First-principles data

## Y4PS2 (C2/m)
r2SCAN results
reflectance at 450 nm: 29 %
reflectance at 550 nm: 35 %
reflectance at 633 nm: 37 %
reflectance at 650 nm: 38 %

## MgZnPb2Bi4 (P4/mmm), 1 + 1 superlattice
r2SCAN results
density of states within about 0.4 eV of the Fermi energy: 0.471 states/eV per atom

## Mg7Sc16VO32 (P-43m)
r²SCAN0 results
remark: the magnetic order is undecided
maximum magnetic moment on an individual atom: 2.24 μB
magnetization: 0.05 T

## Mg2CdZn2Se5 (R3m), (11-20) facet, 8.2 Å film
HISS results
calculated band-gap energy: 3.32 eV

## PtPdGe4 (P4/mmm)
PET-OMAD-S (machine-learned potential) results
lowest Γ-point phonon frequency excluding acoustic modes (imaginary reported as negative): 75.50 cm-1

## Mg2ZnC3N6 (C2/m)
G0W0+BSE results
E_B of the lowest-lying direct exciton: 1.052 eV
first bright exciton energy E_X: 4.586 eV
refractive index n at 589 nm with electron-hole interaction: 1.916

## ThP2O7 (Pa-3), (210) facet, terminated by a half layer of ThO over O, from the bulk band edges
HSE06 results
surface electron affinity χ: 1.28 eV

## SnBi3Sb4 (Amm2)
r²SCAN+rVV10 results
mean Bader basin volume V_Bader of Sn: 27.7 Å3
mean Bader basin volume V_Bader of Bi: 31.4 Å3
mean Bader basin volume V_Bader of Sb: 33.5 Å3

## V2Te (P4/nmm)
r²SCAN+D3(BJ) results
density of states within about 0.4 eV of the Fermi energy: 0.761 states/eV per atom
frequency of the highest optical mode at Γ in the computed cell: 315.2 cm-1

## MgCu6Ga6 (Immm)
r2SCAN results
unscreened plasma energy of the conduction electrons: 5.60 eV
lowest of the three principal unscreened plasma energies: 5.41 eV
lowest plasmon excitation energy: 14.77 eV
−Re(ε)/Im(ε) at a wavelength of 633 nm: 0.50
solar absorptance of an opaque sample: 26 %
T_lum (film thickness 10 nm): 15 %

## P42/mnm MgF2(100) on I4/mmm Ca4P2O(001)
r²SCAN+rVV10 with HSE06 band edges results
barrier height for holes going from MgF2 to Ca4P2O: -6.10 eV
barrier height for electrons going from Ca4P2O to MgF2: 1.50 eV

## hexagonal HfB2, B_Hf + Hf_B antisite pair, charge: 0
r2SCAN results
total energy change on exchanging the positions of two nearby atoms: 14.59 eV